DFT results

DFT (r2SCAN) gives hexagonal TiCo₂ (P6₃/mmc, #194) a total magnetic moment per atom of 0.6 μ_B/atom.